{"formula": "Hg2Zn2Se3Te", "sg": "Pm", "xc": "Stillinger-Weber (force field)", "unit cell volume (8 atoms) [Å³]": 214.1}
{"formula": "K3ReH6", "sg": "Fm-3m", "xc": "MACE-MPA-0 (machine-learned potential)", "unit cell volume [Å³]": 611.2, "number of formula units Z": 4}
{"formula": "PtPd3Si4", "sg": "Pm", "xc": "r²SCAN", "unit-cell volume [Å³]": 119.0, "number of formula units Z": 1}
{"formula": "Sc3Hf2AuGa3", "sg": "P63/mcm", "xc": "r²SCAN", "cell volume V [Å³]": 354.1, "number of atoms in the cell": 18, "volume per atom [Å³]": 19.67}
{"formula": "GaAl2B3N6", "sg": "P3m1", "xc": "r²SCAN", "volume of the conventional unit cell (Z = 1) [Å³]": 99.95, "volume per atom [Å³]": 8.329}
{"formula": "AuGa2AlSb4", "sg": "C2/m", "xc": "SCAN+rVV10", "unit cell volume [Å³]": 376.5, "number of atoms in the cell": 16}
{"formula": "Mg2STe", "sg": "R-3m", "xc": "HSE06", "unit cell volume (hexagonal axes) [Å³]": 258.9, "number of formula units Z": 3}
{"formula": "Li2CoSnO4", "sg": "P2/m", "xc": "MACE-MPA-0 (machine-learned potential)", "unit cell volume (8 atoms) [Å³]": 82.43}
{"formula": "CoNiSb2", "sg": "P-3m1", "xc": "r²SCAN", "volume of the conventional unit cell (Z = 1) [Å³]": 67.48, "volume per atom [Å³]": 16.87}
{"formula": "Zr3NbPd2", "sg": "P4/mmm", "xc": "PBEsol", "unit cell volume [Å³]": 111.0, "number of atoms in the cell": 6}
{"formula": "Sc3Ga2N5", "sg": "R-3m", "xc": "PET-OMat-S (machine-learned potential)", "unit cell volume (hexagonal axes) [Å³]": 325.3, "number of atoms in the cell": 30}
{"formula": "MgBeAsH", "sg": "P3m1", "xc": "HSE06", "unit cell volume (Z = 1) [Å³]": 51.54}
{"formula": "BeBrCl", "sg": "Cmmm", "xc": "r2SCAN+rVV10", "cell volume V (Z = 4) [Å³]": 274.0}
{"formula": "Pb2MnF6", "sg": "C2/m", "xc": "r2SCAN+U", "volume of the unit cell [Å³]": 269.1, "number of formula units Z": 2, "volume per atom [Å³]": 14.95}
{"formula": "Ag3Cu3Ga2", "sg": "Pmmm", "xc": "PBEsol", "unit cell volume [Å³]": 114.2, "number of atoms in the cell": 8}
{"formula": "PtIrSi2", "sg": "Pmn21", "xc": "PET-OMat-S (machine-learned potential)", "unit cell volume (8 atoms) [Å³]": 119.1}
{"formula": "ilmenite MgSnO3", "xc": "PBEsol", "unit cell volume (hexagonal axes) [Å³]": 340.3, "number of atoms in the cell": 30}
{"formula": "In2SeCl4", "sg": "I4/mmm", "xc": "MACE-MPA-0 (machine-learned potential)", "unit-cell volume (14 atoms) [Å³]": 451.2}
{"formula": "NaLuS2", "sg": "R-3m", "xc": "OFR2", "cell volume (hexagonal axes, 12 atoms) [Å³]": 251.6}
{"formula": "Rh6Ga19", "sg": "C2/m", "xc": "revTPSS", "conventional cell volume (Z = 4) [Å³]": 1577}
{"formula": "Pd8SiGe3", "sg": "I4mm", "xc": "HSE06", "cell volume [Å³]": 363.7, "number of formula units Z": 2}
{"formula": "Na3SBr", "sg": "Pm-3m", "xc": "r²SCAN", "conventional cell volume (Z = 1) [Å³]": 142.0}
{"formula": "In3GaP3As", "sg": "Pm", "xc": "PBE", "volume of the conventional unit cell [Å³]": 206.0, "number of formula units Z": 1}
{"formula": "ScCu2InO4", "sg": "C2/m", "xc": "PBEsol", "volume of the unit cell (Z = 2) [Å³]": 211.1}